Calculated properties

At the r2SCAN with the coupling to phonons level, rhombohedral CoBe8Ga (R-3m) shows an electronic heat capacity coefficient γel (r2SCAN functional) of 8.51 mJ/(mol K²).